According to PBEsol+DMFT, MnPtSe₄ (space group P1̄) has a maximum PM-phase persistent d-shell moment of 3.596 μ_B and a highest instantaneous on-site magnetic moment of the d electrons of 3.786 μ_B.

According to r2SCAN with HSE06 band edges, Na on Ta's site in NaBa3TaO6 (space group R-3c) has a ZPL (e⁻ capture at q = -3) of 2.78 eV, a reorganization energy for electron capture by the q = -3 defect of 0.69 eV, an average vibrational quantum for electron capture by a centre of charge -3 of 42 meV, a HR factor S, lower limit (e⁻ capture, charge state -3) of 16.2, a configuration-coordinate crossing-point barrier for electron capture by the -3 charge state of 1.59 eV and a vertical emission energy for radiative electron capture by the -3 state of 2.09 eV.